Simulation summary

| Formula | Space group | Case | Method | Remark | Result | lab value |
|---|---|---|---|---|---|---|
| alpha-Ga$_2$O$_3$ | - | scandium-for-gallium substitution, substituted fraction x = 1/16 | HSE06 | - | computed largest eigenvalue gap in the neighborhood of the Fermi level 4.762 eV; computed highest occupied to lowest unoccupied eigenvalue gap 4.762 eV | undoped Ga2O3 (α, corundum, R-3c): band gap = 5.1 eV |
| FeNbS$_5$ | P2$_1$/m | - | r²SCAN+rVV10 | - | net magnetization 0.00 μ_B/atom | - |
| rhombohedral KLuS$_2$(0001) grown on rhombohedral CdCN$_2$(01$\bar{1}$2) | - | - | r²SCAN+rVV10 | - | work of separation (WoS) 0.219 J m⁻²; shortest interfacial contact distance 3.01 angstrom; interfacial dipole shift -0.816 eV | - |
| I$_8$NpTl$_3$ | C222 | - | r²SCAN+U | - | resistivity × MFP, worst axis 444 ×10⁻¹⁶ Ω m²; spin polarization P of the electric current -1 % | - |
| SrCaO2 | P4/mmm | - | r2SCAN | - | formation energy -3.05 eV per atom | - |
| CaNS$_3$ | R$\bar{3}$ | - | LDA | - | density of states N(E) averaged over approximately E$_F$ ± 0.2 eV 0.172 states/eV per atom | - |
| rhombohedral RbNdSe$_2$(0001)/tetragonal CaMoO$_4$(112) | - | - | r²SCAN+rVV10 with HSE06 band edges | 4f levels left out | valence-band edge of RbNdSe$_2$ above that of CaMoO$_4$ 4.41 eV; conduction-band edge of RbNdSe$_2$ above that of CaMoO$_4$ 2.10 eV | - |
| Al$_6$BeO$_{10}$ | P2$_1$/c | - | HSE06 | - | formation energy -3.12 eV per atom | Al6BeO10 (phase not stated): formation enthalpy = -1344.9 kcal/mol (298 K) |
| Ba2CrSe4 | Pnma | - | r²SCAN+rVV10 shifted to the HSE06 gap | - | refractive index n along [100] at λ = 589 nm 2.52; refractive index along the b axis at 589 nm 2.36; real part of the refractive index for E ∥ c at 589 nm 2.57 | - |
| AtFYb | P4/nmm | - | r²SCAN+rVV10 | One compound that might be among its lowest competing phases, Yb6At13 (structure by analogy, space group P-1, with 38 atoms in its primitive cell), went uncalculated, so the energy above the hull may be too low | E_above_hull 0.0 meV/atom | - |
| IrS$_4$Y$_6$ | Cmcm | - | r2SCAN | - | average Bader volume of Y 16.8 Å³; average Bader volume of Ir 41.1 Å³; average Bader volume of S 27.0 Å³ | - |
| Br$_2$Fr | I4/mmm | - | r²SCAN+rVV10 | - | volume per atom 44.4 Å³ per atom | - |